Computed values

Ge, migration of the B interstitial, singly positive by RPA+ on HSE06's orbitals (remark: The program warned of gap_may_close) → migration energy Em for 3D transport 0.42 eV